Calculated properties

crystal; symmetry; method; result
CoPt12Zn3; P4/mmm; r²SCAN; "unit cell volume 235.0 Å³; number of atoms in the cell 16"
CsBiO₂; C2/c; r²SCAN; "unit cell volume 393.0 Å³; number of formula units Z 4"
Ta₅Cr; P4/mmm; PBEsol; "unit cell volume 99.56 Å³; number of atoms in the cell 6; volume per atom 16.59 Å³"
La₃YNi₁₄; R3m; MACE-MPA-0 (machine-learned potential); unit cell volume (hexagonal axes, Z = 3) 803.0 Å³
Mo2SeTe3; Imm2; rev-vdW-DF2; "unit cell volume 581.7 Å³; number of formula units Z 4"
YAgSi; P-62m; PBE; "unit cell volume 181.1 Å³; number of atoms in the cell 9; volume per atom 20.12 Å³"
Sb6S4Se2Te3; Cm; PET-MAD-S 1.6+D3(BJ) (machine-learned potential); "unit cell volume 838.7 Å³; number of formula units Z 2"
CaY₂Pt₃; P4/mmm; LDA; "unit cell volume (Z = 1) 120.3 Å³; volume per atom 20.05 Å³"
TaRuIrCu; Pmmm; r²SCAN; unit cell volume (Z = 1) 56.61 Å³
CoBr2; Pnma; r2SCAN+rVV10; unit cell volume (Z = 4) 283.3 Å³
Li₂CaBr₄; C2/m; r²SCAN; unit cell volume (14 atoms) 402.4 Å³
ZnHgS₂; P3m1; Stillinger-Weber (force field); "unit cell volume 89.25 Å³; number of formula units Z 1"
Rh₂ZnPdBi₈; Fmmm; PET-OMAD-S (machine-learned potential); unit cell volume (48 atoms) 1226 Å³
Pb₂HfZrO₆; Fm-3m; PBEsol; "unit cell volume 562.0 Å³; number of atoms in the cell 40"
Ba₂HoGaSe₅; Pnma; HSE06; unit cell volume (Z = 4) 1056 Å³
Pd₃Ga; Pm-3m; SCAN; "unit cell volume 58.06 Å³; number of atoms in the cell 4"